Simulation summary

Within r2SCAN+rVV10, Se62Te31Ge7 glass (remark: a learned potential made the glass; its conductivities tend to be high) is found to have a Cahill-Pohl minimum thermal conductivity at 300 K of 0.24 W/(m K), a Cahill-Pohl minimum thermal conductivity at high temperature of 0.24 W/(m K), a longitudinal speed of sound of 2.13 km/s and a transverse speed of sound of 1.15 km/s.
Within r2SCAN+rVV10, ZrO2/B2O3-doped SiO2 glass (17.7 mol% ZrO2 and 4.2 mol% B2O3) (remark: a learned potential made the glass; the cells have voids) is found to have a Cahill-Pohl minimum thermal conductivity at 300 K of 0.95 W/(m K), a Cahill-Pohl minimum thermal conductivity at high temperature of 1.1 W/(m K), a longitudinal speed of sound of 5.26 km/s and a transverse speed of sound of 3.11 km/s.